{"compound": "C10H11NO2S", "space_group": "P-1", "method": "r2SCAN+rVV10", "energy above hull [meV/atom]": 191, "cohesive energy [eV/atom]": 4.84, "density [g/cm³]": 1.46}
{"compound": "ScRu3Au", "space_group": "Pbcm", "method": "r²SCAN", "magnetic moment [μB/atom]": 0.0}
{"compound": "Ni5Al3(221) surface", "space_group": "Cmmm", "system": "outermost layer NiAl, subsurface Ni3Al", "method": "r²SCAN", "surface energy [J/m2]": 1.9}
{"compound": "CrRh2Te4", "space_group": "C2/m", "method": "PBEsol+DMFT", "largest lasting moment of a d shell in the paramagnet [μB]": 3.506, "largest instantaneous moment of a d shell [μB]": 3.720}
{"compound": "CsAcPo2", "space_group": "R-3m", "method": "r2SCAN+rVV10", "formation energy [eV/atom]": -1.5}
{"compound": "C4H8N2NiO6", "space_group": "P21/c", "method": "HSE06", "sizes of the largest moments within atomic spheres (Ni) [μB]": 1.73}
{"compound": "Sc5MgRh4", "space_group": "P4/mmm", "method": "r²SCAN", "mean Bader charge (Sc) [e]": 1.49, "mean Bader charge (Rh) [e]": -1.82}
{"compound": "Li2BaGeSeS3", "space_group": "Cm", "method": "r²SCAN", "distance to the next valence band [eV]": 0.34}
{"compound": "SrFeOsO6", "space_group": "P312", "system": "189Os Mössbauer spectrum", "method": "r²SCAN", "isomer shift against a source of ¹⁸⁹Ir (Os) [mm/s]": -1.80}
{"compound": "CaSnC2O6", "space_group": "R-3", "system": "+3% biaxial strain in the (0001) plane", "method": "GGA-PBEsol", "remark": "doubtful", "hole mass (harmonic mean over directions) [m_e]": 2.409}
{"compound": "Mg2Ni21B6", "space_group": "Fm-3m", "method": "r²SCAN", "states at the Fermi level [per eV per atom]": 0.58}
{"compound": "CaTiRh", "space_group": "P4/nmm", "method": "r²SCAN", "mean Bader charge (Ca) [e]": 1.31, "mean Bader charge (Ti) [e]": 1.21, "mean Bader charge (Rh) [e]": -2.52}
{"compound": "BaRhIrGe2", "space_group": "I-4m2", "method": "r²SCAN", "bulk modulus [GPa]": 74}
{"compound": "BaCuSn2", "space_group": "Cmmm", "method": "r²SCAN", "mean Bader charge (Ba) [e]": 1.24, "mean Bader charge (Cu) [e]": -0.27, "mean Bader charge (Sn) [e]": -0.48}
{"compound": "Ag2HgGeS4(032) surface", "space_group": "Pc", "method": "r²SCAN", "remark": "perhaps lowered by a distortion", "surface energy [J/m2]": 0.3}
{"compound": "ZrNiRhCu", "space_group": "Pmmm", "method": "r²SCAN", "quadrupole coupling size (Cu) [MHz]": 14.3, "highest NQR line (Cu) [MHz]": 7.84}
{"compound": "BaNb7O9", "space_group": "P4/mmm", "system": "Ge as a dilute alloying solute", "method": "r²SCAN", "remark": "it replaces Nb", "heat of solution at saturation [eV]": 4.18, "change of volume [Å³ per solute atom]": 2.3}
{"compound": "ScIr2Ga4", "space_group": "R-3m", "method": "r²SCAN", "resistivity times mean free path along worst axis [×10⁻¹⁶ Ω m²]": 21.3}
{"compound": "Sc5TeSe4", "space_group": "Immm", "method": "r²SCAN", "electrons per atom (filled shells, Se 4p)": 4.8, "band centre from the Fermi level (filled shells, Se 4p) [eV]": -5.29}
{"compound": "La3Cu2GaO9", "space_group": "P-3c1", "method": "r2SCAN+U", "magnetic moment [μB/atom]": 0.0}
{"compound": "Sc5Pt2Au2", "space_group": "Cmce", "method": "r²SCAN", "resistivity times mean free path along worst axis [×10⁻¹⁶ Ω m²]": 26.7, "spin polarisation of current [%]": -4}
{"compound": "La2Mg16Sn", "space_group": "R3m", "method": "r²SCAN", "remark": "metallic, and in good metals electrons carry most of the heat", "bulk over shear modulus": 1.23, "longitudinal sound speed [km/s]": 5.52, "transverse sound speed [km/s]": 3.45, "mean sound speed [km/s]": 3.80, "Debye temperature [K]": 389, "minimum lattice thermal conductivity [W/(m K)]": 0.82}
{"compound": "Nb3Ru6In2Ga", "space_group": "Immm", "method": "r²SCAN", "density of states within about 0.4 eV of the Fermi level [states/eV per atom]": 0.191, "highest zone-centre vibration of the computed cell [cm⁻¹]": 242.2, "energy of mixing from NbRu2Ga and NbRu2In in the Fm-3m structure [meV/atom]": 7.597}
{"compound": "Cs2CaP2O6", "space_group": "R-3m", "method": "r²SCAN", "nearest neighbours (P–O) [Å]": 1.54, "nearest neighbours (Ca–O) [Å]": 2.40, "nearest neighbours (Cs–O) [Å]": 3.08}